{"compound": "Ga₇As₃O₁₈", "space_group": "P2₁/c, No. 14", "method": "r2SCAN+rVV10", "unit cell volume (56 atoms) [Å³]": 532.0}
{"compound": "ilmenite-type NiMnO3", "space_group": "R-3", "method": "PBEsol", "unit cell volume (hexagonal axes, Z = 6) [Å³]": 270.7}